Computed values

formula, symmetry, case, functional, remark, result
WMo2S6, Cm, "sheet, 1 layer", HSE06+D3(BJ), -, electron band mass 0.35 m_0
monoclinic Pb3S2Te, C2/m, C2/m order, optPBE-vdW, doubtful, hole effective mass (harmonic mean over directions) 0.157 m_0
monoclinic AgBiO(SeO4), C2/c, -, DFT-r2SCAN, -, n(Se 4p) per atom summed over filled states 1.4; Se 4p-band center vs. VBM (occupied states) -8.00 eV; n(O 2p) per atom summed over filled states 4.8; O 2p-band center vs. VBM (occupied states) -4.55 eV
baddeleyite-type hafnium oxide, -, Va_Hf–Ti_Hf center, DFT-r2SCAN, the host may rearrange around Ti_Hf–v_Hf(-1); Ti_Hf–v_Hf can rearrange into a lower defect; the host may rearrange around v_Hf(-1), pairing energy (> 0 is attractive) for (Ti_Hf-Va_Hf) (q = -1) formed from Ti_Hf (q = 0) + Va_Hf (q = -1) 0.42 eV
Mg6ZnIn, P-6m2, -, DFT-r2SCAN, -, C_abs/V of a small sphere in water (400–700 nm) 5.9 μm²/μm³; C_abs/V of a small sphere in water (700–1350 nm) 1.7 μm²/μm³
LaDyO3, Ia-3, chemically disordered alloy, DFT-HSE06, 4f levels left out, computed direct band gap 5.25 eV; computed bandgap bowing coefficient b 0.59 eV
rhombohedral In2(CN2)3, R-3c, -, r2SCAN+rVV10, -, formation energy -0.07 eV per atom
orthorhombic BaLa2In2Se7, Pbam, -, vdW-DF2, -, computed direct band gap 0.60 eV
rhombohedral Pb2MgSn2S5, R-3m, -, TPSS, -, DOS within ~0.2 eV of E_F 0.019 states/eV per atom
tetragonal W3MoGeSi7, P4mm, -, PET-MAD-S 1.6 (machine-learned potential), -, lowest Γ-point phonon frequency excluding acoustic modes (imaginary reported as negative) 86.59 1/cm
hexagonal LuAl2Ga6, P6/mmm, -, SevenNet-0 (machine-learned potential), -, c44 8.35 GPa; Poisson's ratio ν_H in the Hill approximation 0.466
Sr3Pt7Si2, R-3m, -, DFT-r2SCAN, -, plasma energy ħω_p 4.47 eV; RMS Fermi velocity 6.84 ×10⁵ m/s; ρλ 17.7 ×10⁻¹⁶ Ω m²; lowest free-carrier plasma energy 3.37 eV; Drude plasma energy (maximum over directions) 6.11 eV; figure of merit ρλ along the optimal transport axis 10.1 ×10⁻¹⁶ Ω m²
monoclinic Ni2BiSbAs2, P2_1, -, DFT-HSE06, -, computed VBM–CBM gap 0.00 eV
Ca3Al2Ge2, C2/m, -, DFT-r2SCAN, -, C_abs/V of a small sphere in water (400–700 nm) 15 μm²/μm³; C_abs/V of a small sphere in water (700–1350 nm) 5.9 μm²/μm³
La4MgMo2O12, P-1, -, r2SCAN+U, -, bulk modulus B_0 107 GPa
Nb0.25Cr0.75B2, P6/mmm, chemically disordered alloy, DFT-r2SCAN, -, ΔE_mix 24.2 meV per atom; alloy interaction parameter 0.388 eV per shared site; ρ 5.61 g/cm^3; volume in excess of the Vegard's law prediction 1.4 %